First-principles data

HfZrRu2Bi2 (space group P-4m2, #115); HSE06; unit-cell volume: 130.1 Å³; number of atoms in the cell: 6